Q: What does r2SCAN meta-GGA give for the V-Ni-Zn compound VNiZn (#107)?
A: The V-site Vzz is 2.51 ×10²¹ V/m², the (Vxx − Vyy)/Vzz at the V site is 0.15, the magnitude of the V quadrupole coupling constant is 3.16 MHz, the maximum vanadium nuclear quadrupole resonance (NQR) frequency is 0.675 MHz, the Ni-site Vzz is 0.28 ×10²¹ V/m² and the (Vxx − Vyy)/Vzz at the Ni site is 0.52.

Q: What does r2SCAN meta-GGA give for ThCuPO (P4/nmm)?
A: The Th-site Vzz is 10.4 ×10²¹ V/m², the (Vxx − Vyy)/Vzz at the Th site is 0.00, the magnitude of the Th quadrupole coupling constant is 784 MHz, the maximum thorium nuclear quadrupole resonance (NQR) frequency is 235 MHz, the Cu-site Vzz is 0.24 ×10²¹ V/m² and the (Vxx − Vyy)/Vzz at the Cu site is 0.00.

Task: estimate the r2SCAN meta-GGA result for NaZn(SO4)F (#15).
Answer: F-site Vzz 9.79 ×10²¹ V/m² and (Vxx − Vyy)/Vzz at the F site 0.47

Task: estimate the r2SCAN+U result for Na2Np2O7 (P21/c).
Answer: Na-site Vzz 0.70 ×10²¹ V/m², (Vxx − Vyy)/Vzz at the Na site 0.38, magnitude of the Na quadrupole coupling constant 1.75 MHz and maximum sodium nuclear quadrupole resonance (NQR) frequency 0.897 MHz

Task: estimate the r2SCAN meta-GGA result for CaLa3Ga2 (Pmc21).
Answer: Ca-site Vzz 0.39 ×10²¹ V/m², (Vxx − Vyy)/Vzz at the Ca site 0.02, magnitude of the Ca quadrupole coupling constant 0.387 MHz and maximum calcium nuclear quadrupole resonance (NQR) frequency 0.083 MHz

Q: What does r2SCAN meta-GGA give for SrSi (strontium monosilicide) (#63)?
A: The Si-site Vzz is 2.98 ×10²¹ V/m² and the (Vxx − Vyy)/Vzz at the Si site is 0.90.

Q: What does r2SCAN meta-GGA give for K2Li14Zr3O14 (Immm)?
A: The K-site Vzz is -2.01 ×10²¹ V/m², the (Vxx − Vyy)/Vzz at the K site is 0.18, the magnitude of the K quadrupole coupling constant is 2.93 MHz and the maximum potassium nuclear quadrupole resonance (NQR) frequency is 1.47 MHz.

Q: What does r2SCAN meta-GGA give for Hf3Cu4Si2 (hafnium copper silicide) (#189)?
A: The Hf-site Vzz is -8.54 ×10²¹ V/m², the (Vxx − Vyy)/Vzz at the Hf site is 0.26, the magnitude of the Hf quadrupole coupling constant is 696 MHz, the maximum hafnium nuclear quadrupole resonance (NQR) frequency is 148 MHz, the Si-site Vzz is -1.56 ×10²¹ V/m² and the (Vxx − Vyy)/Vzz at the Si site is 0.00.

Q: What does r2SCAN meta-GGA give for the La-Cu-Ag compound LaCuAg2 (#15)?
A: The La-site Vzz is -6.94 ×10²¹ V/m², the (Vxx − Vyy)/Vzz at the La site is 0.42, the magnitude of the La quadrupole coupling constant is 34.6 MHz, the maximum lanthanum nuclear quadrupole resonance (NQR) frequency is 7.27 MHz, the Cu-site Vzz is 7.28 ×10²¹ V/m² and the (Vxx − Vyy)/Vzz at the Cu site is 0.13.

Q: What does r2SCAN meta-GGA give for BaSrZnF6 (P-31c)?
A: The Ba-site Vzz is -0.64 ×10²¹ V/m², the (Vxx − Vyy)/Vzz at the Ba site is 0.00, the magnitude of the Ba quadrupole coupling constant is 3.66 MHz, the maximum barium nuclear quadrupole resonance (NQR) frequency is 1.83 MHz, the Sr-site Vzz is 7.36 ×10²¹ V/m² and the (Vxx − Vyy)/Vzz at the Sr site is 0.00.

Task: estimate the r2SCAN meta-GGA result for the Sm-Pd-Tl compound SmPdTl (#189).
Answer: Tl-site Vzz -17.6 ×10²¹ V/m² and (Vxx − Vyy)/Vzz at the Tl site 0.15

Task: estimate the r2SCAN meta-GGA result for Er(ClO4)3 (#176).
Answer: Cl-site Vzz -3.32 ×10²¹ V/m², (Vxx − Vyy)/Vzz at the Cl site 0.21, magnitude of the Cl quadrupole coupling constant 6.57 MHz and maximum chlorine nuclear quadrupole resonance (NQR) frequency 3.31 MHz

Q: What does r2SCAN+rVV10 give for FrYbS2 (francium ytterbium sulfide) (#166)?
A: The Fr-site Vzz is -45.6 ×10²¹ V/m², the (Vxx − Vyy)/Vzz at the Fr site is 0.00, the S-site Vzz is 1.87 ×10²¹ V/m², the (Vxx − Vyy)/Vzz at the S site is 0.09, the magnitude of the S quadrupole coupling constant is 3.13 MHz and the maximum sulfur nuclear quadrupole resonance (NQR) frequency is 1.57 MHz.

Task: estimate the r2SCAN meta-GGA result for Ti3S (titanium sulfide) (#82).
Answer: S-site Vzz 1.68 ×10²¹ V/m², (Vxx − Vyy)/Vzz at the S site 0.50, magnitude of the S quadrupole coupling constant 2.81 MHz and maximum sulfur nuclear quadrupole resonance (NQR) frequency 1.46 MHz

Task: estimate the r2SCAN meta-GGA result for the Ca-Au-In compound Ca8AuIn2 (#12).
Answer: In-site Vzz -8.71 ×10²¹ V/m², (Vxx − Vyy)/Vzz at the In site 0.44, magnitude of the In quadrupole coupling constant 163 MHz and maximum indium nuclear quadrupole resonance (NQR) frequency 26.7 MHz

Q: What does r2SCAN meta-GGA give for BaAlSn (P-6m2)?
A: The Ba-site Vzz is 1.85 ×10²¹ V/m², the (Vxx − Vyy)/Vzz at the Ba site is 0.00, the magnitude of the Ba quadrupole coupling constant is 10.6 MHz, the maximum barium nuclear quadrupole resonance (NQR) frequency is 5.29 MHz, the Al-site Vzz is -0.18 ×10²¹ V/m² and the (Vxx − Vyy)/Vzz at the Al site is 0.00.